Computed values

Q: What does MACE-MPA-0+D3(BJ) (machine-learned potential) give for YScTa2O8 (space group P2)?
A: The cell volume (12 atoms) is 147.9 Å³.

Q: What does PET-OMat-S (machine-learned potential) give for In4PAs2Sb (space group I-42m)?
A: The cell volume is 486.2 Å³ and the number of formula units Z is 2.

Task: estimate the r2SCAN meta-GGA result for Pt4Zn3Al (space group I4/mmm).
Answer: cell volume (Z = 2) 226.9 Å³

Q: What does PBE+D3 give for Cd6S4TeSe (space group R3)?
A: The cell volume (hexagonal axes) is 983.5 Å³ and the number of formula units Z is 3.

Q: What does DFT (PBE) give for CrMnB (space group Fddd)?
A: The unit cell volume is 434.9 Å³ and the number of atoms in the cell is 48.

Task: estimate the rVV10 result for PtCl3I (space group C2/m).
Answer: volume of the unit cell (Z = 4) 510.1 Å³

Q: What does PBEsol+D3(BJ)+U give for Be2Hg2Se3Te (space group R3m)?
A: The volume of the unit cell (hexagonal axes, 24 atoms) is 551.8 Å³.

Q: What does r2SCAN meta-GGA give for Pb3In2O5Se (space group P4/mmm)?
A: The unit cell volume is 190.0 Å³ and the number of formula units Z is 1.